* Co12Ag3Pd (P-6m2): EAM (force field) unit cell volume 202.1 Å³, number of atoms in the cell 16
* Ca2TiNbO6 (P2_1/m, #11): r2SCAN meta-GGA unit cell volume (20 atoms) 234.2 Å³
* Zn2HfSnW2O12 (P2_12_12, #18): r²SCANh unit cell volume (Z = 2) 406.8 Å³
* FrKScAgCl6 (F-43m): r2SCAN meta-GGA unit cell volume 1132 Å³, number of formula units Z 4
* MgPt (R-3m, #166): r2SCAN meta-GGA unit cell volume (hexagonal axes) 96.21 Å³, number of formula units Z 3
* Na2LuIO6 (Pc, #7): DFT (PBE) unit cell volume (20 atoms) 263.4 Å³
* WRu3FeSi5 (P4mm, #99): r2SCAN meta-GGA unit cell volume (10 atoms) 122.7 Å³
* Na2Ag3Cl5 (C2/m, #12): DFT (PBEsol) unit cell volume 416.6 Å³, number of atoms in the cell 20, volume per atom 20.83 Å³
* PdCu5Sn2 (Pmm2, #25): PET-OMat-S (machine-learned potential) unit cell volume 118.3 Å³, number of formula units Z 1
* BaTi5O11 (P2_1/c, #14): PBE+D3 unit cell volume (Z = 4) 806.5 Å³, volume per atom 11.86 Å³
* CsPt2S3 (R-3m, #166): r²SCAN+rVV10 unit cell volume (hexagonal axes, 36 atoms) 907.9 Å³
* TaTi3Nb10Pd2 (Pmmm, #47): DFT (PBEsol) unit cell volume 268.0 Å³, number of atoms in the cell 16
* InGaZnO4 (R3m): PET-OMat-S+D3(BJ) (machine-learned potential) unit cell volume (hexagonal axes) 251.1 Å³, number of atoms in the cell 21
* Be3HgO4 (I-42m): r²SCAN+rVV10 unit cell volume (Z = 2) 142.6 Å³
* Cu3Al5 (Pmm2, #25): PET-MAD-S 1.6 (machine-learned potential) unit cell volume 111.5 Å³, number of atoms in the cell 8
* CsCrBr3 (C2/c, #15): r²SCAN+U+rVV10 unit cell volume (Z = 4) 630.8 Å³
* ZrGeSi (F222, #22): DFT (PBE) unit cell volume (24 atoms) 422.1 Å³
* rock-salt TiN (Fm-3m): revTPSS unit cell volume (8 atoms) 76.30 Å³, volume per atom 9.537 Å³
* Ca3MnFe12Ti16O48 (Cm, #8): r²SCAN+U unit cell volume (Z = 2) 1674 Å³
* In8NP7 (P-4m2, #115): DFT (PBEsol) unit cell volume (Z = 1) 382.7 Å³, volume per atom 23.92 Å³
* SrRh2Zn2B (P4/mmm, #123): r2SCAN meta-GGA unit cell volume (6 atoms) 99.30 Å³
* K2WO4 (Fd-3m): r2SCAN meta-GGA unit cell volume (56 atoms) 982.8 Å³, volume per atom 17.55 Å³
* Mg2Al2Ta2O9 (P-3c1): r2SCAN meta-GGA unit cell volume 300.0 Å³, number of formula units Z 2
* InAl3As4 (P2/c, #13): DFT (PBEsol) unit cell volume (16 atoms) 308.8 Å³